Simulation summary

Sc₄Co₂In₅ (P2/m) by DFT-r2SCAN (remark: metallic, and in good metals electrons carry most of the heat) -> B/G ratio 1.67, longitudinal sound velocity vL 4.62 km s⁻¹, transverse wave speed cT 2.66 km s⁻¹, vm 2.96 km s⁻¹, T_Debye 322 K, amorphous limit of the lattice thermal conductivity 0.74 W/(m·K)
Mn₃Rh₄Sb (I4/mmm) by DFT-r2SCAN (remark: metallic, and in good metals electrons carry most of the heat) -> B/G ratio 2.05, longitudinal sound velocity vL 5.57 km s⁻¹, transverse wave speed cT 3.03 km s⁻¹, vm 3.38 km s⁻¹, T_Debye 411 K, amorphous limit of the lattice thermal conductivity 1.1 W/(m·K)
LaIrAs₂ (Cmcm) by DFT-r2SCAN (remark: metallic, and in good metals electrons carry most of the heat) -> B/G ratio 2.44, longitudinal sound velocity vL 4.36 km s⁻¹, transverse wave speed cT 2.24 km s⁻¹, vm 2.51 km s⁻¹, T_Debye 271 K, amorphous limit of the lattice thermal conductivity 0.65 W/(m·K)
CeMnGe (P4/nmm) by DFT-r2SCAN (remark: metallic, and in good metals electrons carry most of the heat) -> B/G ratio 1.38, longitudinal sound velocity vL 4.29 km s⁻¹, transverse wave speed cT 2.60 km s⁻¹, vm 2.88 km s⁻¹, T_Debye 306 K, amorphous limit of the lattice thermal conductivity 0.68 W/(m·K)
In₆TeO₁₂ (R3̄) by DFT-r2SCAN -> B/G ratio 2.59, longitudinal sound velocity vL 6.01 km s⁻¹, transverse wave speed cT 3.03 km s⁻¹, vm 3.40 km s⁻¹, T_Debye 438 K, amorphous limit of the lattice thermal conductivity 1.3 W/(m·K)
Sr₂In₆Sn (P3̄m1) by DFT-r2SCAN (remark: metallic, and in good metals electrons carry most of the heat) -> B/G ratio 2.74, longitudinal sound velocity vL 3.11 km s⁻¹, transverse wave speed cT 1.54 km s⁻¹, vm 1.73 km s⁻¹, T_Debye 168 K, amorphous limit of the lattice thermal conductivity 0.37 W/(m·K)
NiRu₂Pt₈ (C2/m) by DFT-r2SCAN (remark: metallic, and in good metals electrons carry most of the heat) -> B/G ratio 2.58, longitudinal sound velocity vL 4.59 km s⁻¹, transverse wave speed cT 2.32 km s⁻¹, vm 2.60 km s⁻¹, T_Debye 317 K, amorphous limit of the lattice thermal conductivity 0.86 W/(m·K)
Ca₂ScVO₆ (P2₁/c) by DFT-r2SCAN -> B/G ratio 1.79, longitudinal sound velocity vL 8.76 km s⁻¹, transverse wave speed cT 4.96 km s⁻¹, vm 5.51 km s⁻¹, T_Debye 730 K, amorphous limit of the lattice thermal conductivity 2.1 W/(m·K)